NaCdOF (P4/mmm) by r2SCAN+rVV10 -> volume of the conventional unit cell (12 atoms) 150.2 Å³